DFT results

When a neutral vacant Nb site (site 1 of 5) in TiNb14Al [P4/mmm, tetragonal] (32-atom cell) is calculated with r2SCAN meta-GGA, the electronic DOS in a window of about ±0.4 eV centered on the Fermi energy is 1.151 states/eV per atom. When Bi2TeS5 [Cmcm, orthorhombic] is calculated with r²SCAN and r²SCAN+rVV10 (remark: has imaginary modes), the optical permittivity ε_opt is 14.8, the RI is 3.84, the Δn is 2.551, the electronic zero-frequency reflectivity R(0) is 0.345, the clamped-ion polarisability is 47.7 Å³ per formula unit and the highest polar longitudinal optical phonon frequency is 378 cm^-1. We ran r²SCAN with HSE06 band edges on Pt2Ge on AlGaAs2(001) (remark: this method failed a lab check: a barrier's change between two contacts on one III–V crystal; this method failed a lab check: a barrier's change between two nitrides or other such compounds on Si or Ge) and found that its φ_Bn is 0.945 eV and its φ_Bp is 0.794 eV. We ran r²SCAN+rVV10 on C4H20N18O2 [P-1] and found that its ΔE_f is -0.16 eV/atom. We ran r2SCAN meta-GGA on LiBa2NpO6 [C2/m, monoclinic] and found that its O 2p orbital occupancy per atom is 4.8 and its mean energy of the filled oxygen 2p states measured from the valence band edge is -1.97 eV. We ran r2SCAN meta-GGA on KBe2B3O7 [C2/c, monoclinic] and found that its nearest-neighbour B–O distance is 1.33 Å, its nearest-neighbour Be–O distance is 1.56 Å and its nearest-neighbour K–O distance is 2.78 Å. When MoCoGe [Pnma, orthorhombic] is calculated with r2SCAN meta-GGA, the ρ is 9.539 g/cm^3, the average nearest-neighbor distance is 2.392 Å, the lattice parameter along the a axis is 6.126 Å, the lattice parameter b is 3.690 Å, the unit-cell parameter c is 7.008 Å and the Mo-site bond length averaged over the 11 nearest neighbours is 2.739 Å. We ran r2SCAN meta-GGA on Gd2Co2Al [Immm, orthorhombic] and found that its hyperbolic window width is 0.00 eV and its average interband contribution to Im(ε) in the 800–2500 nm range is 35. We ran r2SCAN meta-GGA on CaNi2Al4 [Pnma, orthorhombic] and found that its density of states at the Fermi energy is 0.37 per eV per atom. We ran HSE06+BSE on Ca2VAsO7 [Cm] (+1% uniaxial strain along [100]) and found that its binding energy of the lowest zero-momentum exciton is 2.577 eV, its E_X (lowest bright state) is 3.450 eV and its index of refraction n at a wavelength of 589 nm accounting for electron-hole attraction is 1.871. We ran r²SCAN shifted to the HSE06 gap on LiYb2OsO6 [P21/c] and found that its refractive index n (λ → ∞) is 2.50, its optical permittivity ε_opt is 6.26, its index of refraction n for 589 nm light is 2.93, its birefringence Δn at long wavelengths is 0.569, its birefringence (λ = 589 nm) is 1.124 and its optical absorption edge at 1 μm⁻¹ (direct transitions only) is 2.61 eV. Experiment gives ZrMo2O8 (P-31c) a bulk modulus of 17 GPa (α). Experiment gives ZrMo2O8 (phase not stated) a density of 3.9 g/cm³. When alpha-zirconium molybdate is calculated with r²SCAN+rVV10, the modulus of elasticity in shear is 18.1 GPa, the modulus of elasticity is 46.3 GPa, the Poisson's ratio ν is 0.28, the ρ is 4.05 g/cm^3, the hydrostatic bulk modulus is 27.1 GPa and the universal elastic anisotropy (A_U) is 1.6.